Computed values

Crystal & Symmetry & System & Functional & Harmonic phonon heat capacity at 298 K calculated with a machine-learned potential [J/(mol K)] \\
\hline
lithium magnesium fluoride (Li2MgF4) & C2/m & - & a learned potential, harmonic, at constant volume, on a structure that the potential relaxed and DFT didn't & 136.5 \\
lithium tantalum hydride (LiTaH4) & P4/mmm & element: H & PET-MAD, harmonic, at constant volume, on a structure that the potential relaxed and DFT didn't & 57.6 \\
Li2HfWO6 & R3 & - & a learned potential, harmonic, at constant volume, on a structure that the potential relaxed and DFT didn't & 187 \\
LiCa3AsO6 & R-3c & element: Ca & a learned potential, harmonic, at constant volume, on a structure that the potential relaxed and DFT didn't & 208 \\
lithium lanthanum chromium nitride (Li3LaCrN3) & R-3 & - & PET-OMat, harmonic, at constant volume, on a structure that the potential relaxed and DFT didn't & 151.2 \\
gadolinium iridium beryllium hydride (GdIrBeH2) & P63/mmc & element: H & a learned potential, harmonic, at constant volume, on a structure that the potential relaxed and DFT didn't & 75.0 \\
lithium tungsten oxide (Li2WO4) & C2/c & - & a learned potential, harmonic, at constant volume, on a structure that the potential relaxed and DFT didn't & 126.7 \\
rubidium magnesium fluoride (RbMgF3) & Pm-3m & - & a learned potential, harmonic, at constant volume, on a structure that the potential relaxed and DFT didn't & 108.0 \\